First-principles data

Formula, Symmetry, Method, Remark, Result
CuGaTeS, "Cc, monoclinic", r2SCAN + SOC, "The undoped crystal's own electrons and holes change the coefficient by 10 μV/K or more up to 10¹⁸ per cm³ at 900 K, and the second set's often at heavier doping and lower temperature too. Those values hang on the gap, and on giving electrons and holes the same relaxation time. r2SCAN usually makes a gap too narrow. HSE06 gives these bands a gap of 1.55 eV", undoped Seebeck coefficient (600 K) -485 μV/K; undoped Seebeck coefficient (900 K) -340 μV/K
GeSbTe3, "R-3, rhombohedral", HSE06 + SOC, -, undoped Seebeck coefficient (300 K) -358 μV/K; undoped Seebeck coefficient (600 K) -160 μV/K; undoped Seebeck coefficient (900 K) -102 μV/K
CaAg2SiTe4, "I-42m, tetragonal", HSE06 + SOC, -, undoped Seebeck coefficient (900 K) 147 μV/K
Ba2TeSe3, Immm, r2SCAN + SOC, "The undoped crystal's own electrons and holes change the coefficient by 10 μV/K or more up to 10²¹ per cm³ at 300 K, up to 10²¹ at 600 K and up to 10²¹ at 900 K, and the second set's often at heavier doping and lower temperature too. Those values, of which some even have their sign reversed, hang on the overlap, and on giving electrons and holes the same relaxation time. r2SCAN can close a real gap. HSE06 gives these bands no gap", undoped Seebeck coefficient (600 K) -1 μV/K; undoped Seebeck coefficient (900 K) -3 μV/K
MgSnAsP, Cc, r2SCAN + SOC, -, "undoped Seebeck coefficient (best conducting, 900 K) -310 μV/K; undoped Seebeck coefficient (second, 900 K) -468 μV/K; undoped Seebeck coefficient (third, 900 K) -530 μV/K"
HgSnSe, "P3m1, trigonal", r2SCAN + SOC, "The undoped crystal's own electrons and holes change the coefficient by 10 μV/K or more up to 10²⁰ per cm³ at 300 K, up to 10²¹ at 600 K and up to 10²¹ at 900 K, and the second set's often at heavier doping and lower temperature too. Those values, of which some even have their sign reversed, hang on the overlap, and on giving electrons and holes the same relaxation time. r2SCAN can close a real gap. HSE06 gives these bands no gap", undoped Seebeck coefficient (300 K) -14 μV/K; undoped Seebeck coefficient (600 K) -25 μV/K; undoped Seebeck coefficient (900 K) -33 μV/K
Ge2AsS2, "C2/m, monoclinic", r2SCAN + SOC, "The undoped crystal's own electrons and holes change the coefficient by 10 μV/K or more up to 10²¹ per cm³ at 300 K, up to 10²¹ at 600 K and up to 10²¹ at 900 K, and the second set's often at heavier doping and lower temperature too. Those values hang on the overlap, and on giving electrons and holes the same relaxation time. r2SCAN can close a real gap. HSE06 gives these bands no gap", undoped Seebeck coefficient (300 K) 6 μV/K; undoped Seebeck coefficient (600 K) 11 μV/K; undoped Seebeck coefficient (900 K) 15 μV/K
CuHg2InS4, Pmn21, r2SCAN + SOC, "The undoped crystal's own electrons and holes change the coefficient by 10 μV/K or more up to 10¹⁹ per cm³ at 300 K, up to 10²⁰ at 600 K and up to 10²⁰ at 900 K, and the second set's often at heavier doping and lower temperature too. Those values, of which some even have their sign reversed, hang on the gap, and on giving electrons and holes the same relaxation time. r2SCAN usually makes a gap too narrow. HSE06 gives these bands a gap of 0.73 eV", "undoped Seebeck coefficient (c, 300 K) -92 μV/K; undoped Seebeck coefficient (c, 600 K) -87 μV/K; undoped Seebeck coefficient (c, 900 K) -86 μV/K"
NiSiTe, "Pca2_1, orthorhombic", HSE06 + SOC, -, undoped Seebeck coefficient (300 K) 36 μV/K; undoped Seebeck coefficient (600 K) 61 μV/K; undoped Seebeck coefficient (900 K) 70 μV/K
Y3Pd2Si3, "Cmcm, orthorhombic", r2SCAN + SOC, "The undoped crystal's own electrons and holes change the coefficient by 10 μV/K or more up to 10²¹ per cm³ at 300 K, up to 10²¹ at 600 K and up to 10²¹ at 900 K, and the second set's often at heavier doping and lower temperature too. Those values hang on the overlap, and on giving electrons and holes the same relaxation time. HSE06 gives these bands no gap", "undoped Seebeck coefficient (a, 600 K) 20 μV/K; undoped Seebeck coefficient (a, 900 K) 30 μV/K; undoped Seebeck coefficient (b, 300 K) -1 μV/K; undoped Seebeck coefficient (b, 600 K) 1 μV/K; undoped Seebeck coefficient (b, 900 K) 3 μV/K"
Bi2Cu2O2TeSe, "P4mm, tetragonal", r2SCAN + SOC, "The undoped crystal's own electrons and holes change the coefficient by 10 μV/K or more up to 10²⁰ per cm³ at 300 K, up to 10²⁰ at 600 K and up to 10²¹ at 900 K, and the second set's often at heavier doping and lower temperature too. Those values, of which some even have their sign reversed, hang on the gap, and on giving electrons and holes the same relaxation time. r2SCAN can close a real gap. HSE06 gives these bands a gap of 0.24 eV", "undoped Seebeck coefficient (a, 300 K) 15 μV/K; undoped Seebeck coefficient (a, 600 K) 12 μV/K; undoped Seebeck coefficient (a, 900 K) -5 μV/K; undoped Seebeck coefficient (c, 300 K) 190 μV/K; undoped Seebeck coefficient (c, 900 K) -158 μV/K"
NbOI2, C2, HSE06 + SOC, -, undoped Seebeck coefficient (900 K) -497 μV/K